Calculated properties

3C-carborundum, V_Si-mediated As_Si diffusion, charge state +1 / r²SCAN (remark: With closed shells: In r2SCAN the search met a form with two or more host atoms on other elements' sites, 2.7 eV under the path's top; only the highest hops were relaxed with spin polarisation; At the saddle of hop 3, ⟨S²⟩ is above 1, so a quintet or higher spin is mixed in too; At the saddle of hop 3 the triplet is lower still, by 0.04 eV, so the defect may change its spin there; At the saddle of hop 2, ⟨S²⟩ is above 1, so a quintet or higher spin is mixed in too; At the saddle of hop 2, a fresh start with opposite moments came out 0.13 eV above the relaxed run, with a largest force of 0.38 eV/Å) / energy at the top of the highest solute-atom jump 6.18 eV